DFT results

NaFeF4 (sodium tetrafluoroferrate) (P2_1/c) by r²SCAN+U -> net magnetic moment μ 0.00 μB per atom